DFT results

* In1 Pd4 Sn1 Sr2 (P-3m1, trigonal): DFT (r2SCAN) unit cell volume 191.4 Å³, number of atoms in the cell 8
* Ca3 N1 P2 Sc1 (Immm, orthorhombic): MACE-MPA-0+D3(BJ) (machine-learned potential) unit cell volume (14 atoms) 279.3 Å³
* Al2 In1 Ni5 (Cmmm, orthorhombic): DFT (r2SCAN) unit cell volume (Z = 2) 196.0 Å³, volume per atom 12.25 Å³
* S3 Sc4 (Cmmm, orthorhombic): DFT (r2SCAN) unit cell volume 268.1 Å³, number of atoms in the cell 14, volume per atom 19.15 Å³
* Br2 Co2 Te1 (I-4m2, tetragonal): r2SCAN+rVV10 unit cell volume (10 atoms) 271.1 Å³
* C2 Li1 O6 V1 (R-3, rhombohedral): PET-OMat-S (machine-learned potential) unit cell volume (hexagonal axes, Z = 3) 291.0 Å³
* Ce2 N6 Na3 Np1 (C2/m, monoclinic): DFT (r2SCAN) unit cell volume 362.4 Å³, number of formula units Z 2
* Cs3SbAsBr9 (P3m1): TPSS unit cell volume 560.6 Å³, number of formula units Z 1